When Cd4SSe3 [No. 160] ((0001) in-plane biaxial strain of +2%) is calculated with DFT-LDA, the lowest optical-branch frequency at the BZ center (negative for an imaginary mode) is 28.83 1/cm.